DFT results

Ag3IBr2Cl2 in C2/m
functional: r²SCAN+D4
unit cell volume (Z = 2): 409.8 Å³

W₂Al₃ in I4/mmm
functional: PET-OMat-S (machine-learned potential)
unit cell volume: 155.8 Å³
number of formula units Z: 2